Simulation summary

According to SCAN+rVV10, SnSi3 (P-4m2) has a unit cell volume of 185.3 Å³ and a number of atoms in the cell of 8.

At the PW91 level, hexagonal HfWAl (P-6m2) shows a unit cell volume (Z = 1) of 53.71 Å³.

According to r²SCAN, triclinic PtAu7Zn4 (P-1) has a unit cell volume (Z = 1) of 205.4 Å³.

According to r²SCAN, rhombohedral LiOs2Be7Si2 (R3m) has a unit cell volume (hexagonal axes, Z = 3) of 342.4 Å³.

At the PBEsol+D3 level, tetragonal Ba2SeTe (P4/mmm) shows a unit cell volume of 151.7 Å³ and a number of formula units Z of 1.

According to PBE, trigonal Cu2ScGaO4 (P-31m) has a unit cell volume of 292.7 Å³ and a number of formula units Z of 3.

At the PBEsol level, monoclinic NbV2Zn3 (C2/m) shows a unit cell volume of 166.8 Å³, a number of formula units Z of 2 and a volume per atom of 13.90 Å³.

According to r2SCAN+U, orthorhombic DyFeO3 has a unit cell volume of 224.8 Å³, a number of atoms in the cell of 20 and a volume per atom of 11.24 Å³.

According to PBEsol, tetragonal ordered Sn0.75Ge0.25O2 (P-4m2) has a unit cell volume of 155.6 Å³ and a number of atoms in the cell of 12.

At the PBE level, monoclinic Y2ScNbO7 (Cm) shows a unit cell volume (Z = 2) of 353.3 Å³.

At the r2SCAN+rVV10 level, monoclinic CsPuCl5 (C2/c) shows a unit cell volume (28 atoms) of 886.8 Å³.

According to r2SCAN+D4, tetragonal GeS2 (P4_2/nmc) has a unit cell volume of 134.1 Å³ and a number of formula units Z of 2.